Simulation summary

Li2HgI4 in P-4m2
functional: HSE06
volume of the conventional unit cell (7 atoms): 290.2 Å³

BiRbSi2O6 in C2
functional: r²SCAN
volume of the conventional unit cell: 342.0 Å³
number of formula units Z: 2
volume per atom: 17.10 Å³

GaPdSrSi2 in I-4m2
functional: r²SCAN
volume of the conventional unit cell: 186.9 Å³
number of atoms in the cell: 10

TaYBr2Cl6 in P1
functional: PET-OMat-S+D3(BJ) (machine-learned potential)
volume of the conventional unit cell: 293.7 Å³
number of atoms in the cell: 10

GaInAsSb in Pmm2
functional: PET-OMAD-S (machine-learned potential)
volume of the conventional unit cell: 226.7 Å³
number of formula units Z: 2

CuNiSr2 in R3m
functional: MACE-MPA-0 (machine-learned potential)
volume of the conventional unit cell (hexagonal axes, Z = 3): 367.3 Å³

bcc Nb
functional: PBE
volume of the conventional unit cell (2 atoms): 36.35 Å³

GaSiAsS in P3m1
functional: r2SCAN+rVV10
volume of the conventional unit cell (Z = 1): 89.68 Å³

Co4Ni2Pt3 in C2/m
functional: SOGGA11
volume of the conventional unit cell (18 atoms): 235.6 Å³

InSbTe4 in Cmmm
functional: PBE
volume of the conventional unit cell (12 atoms): 453.1 Å³

Ta2GaB in R3m
functional: r²SCAN
volume of the conventional unit cell (hexagonal axes, Z = 3): 178.4 Å³

Zr2Si in I4/mcm
functional: r2SCAN+rVV10
volume of the conventional unit cell: 231.2 Å³
number of formula units Z: 4

Ag2BaSiSe4 in I222
functional: LDA
volume of the conventional unit cell: 390.0 Å³
number of atoms in the cell: 16
volume per atom: 24.37 Å³

GaInC3N6 in R3c
functional: r²SCAN
volume of the conventional unit cell (hexagonal axes, Z = 6): 836.9 Å³
volume per atom: 12.68 Å³

NiAs-type ScTe
functional: PBEsol
volume of the conventional unit cell (4 atoms): 98.16 Å³

Cu3CdO4 in P3m1
functional: MACE-MPA-0 (machine-learned potential)
volume of the conventional unit cell (8 atoms): 102.4 Å³
volume per atom: 12.80 Å³

ordered Mg0.25Zn0.75O in Amm2
functional: LDA
volume of the conventional unit cell (16 atoms): 191.4 Å³
volume per atom: 11.96 Å³

AlNiTi in Amm2
functional: LDA
volume of the conventional unit cell (Z = 8): 317.6 Å³

ScLiSiO4 in C2/m
functional: r²SCAN
volume of the conventional unit cell (28 atoms): 377.2 Å³
volume per atom: 13.47 Å³

Al5Co in P2/m
functional: MACE-MPA-0 (machine-learned potential)
volume of the conventional unit cell: 87.69 Å³
number of atoms in the cell: 6

2H-CuYO2 in P6_3/mmc
functional: r2SCAN+U
volume of the conventional unit cell (8 atoms): 122.8 Å³

La2HgI6 in P-31m
functional: r2SCAN+rVV10
volume of the conventional unit cell: 439.9 Å³
number of formula units Z: 1
volume per atom: 48.88 Å³

Al2Te2Se in I41md
functional: PET-MAD-S 1.6 (machine-learned potential)
volume of the conventional unit cell (Z = 4): 697.6 Å³
volume per atom: 34.88 Å³

TiGeTe4 in Cmc2_1
functional: r2SCAN+rVV10
volume of the conventional unit cell: 679.0 Å³
number of atoms in the cell: 24